| formula | space group | method | unit cell volume [Å³] | number of formula units Z |
|---|---|---|---|---|
| wurtzite-stannite Cu<sub>2</sub>CdGeS<sub>4</sub> | No. 31 | HSE06 | 321.5 | 2 |
| Pb<sub>3</sub>BrI<sub>5</sub> | No. 156 | optB88-vdW | 391.4 | 1 |